First-principles data

Task: estimate the HSE06+SOC result for free holes in NaCa4B3O9 (Ama2) (remark: The holes are so heavy that they may hop rather than move in bands, which the calculation assumes).
Answer: Seebeck coefficient at 900 K (doping 1e+18 per cm³) 782 μV/K, Seebeck coefficient at 900 K (doping 1e+19 per cm³) 584 μV/K, Seebeck coefficient at 900 K (doping 1e+20 per cm³) 385 μV/K and Seebeck coefficient at 900 K (doping 1e+21 per cm³) 180 μV/K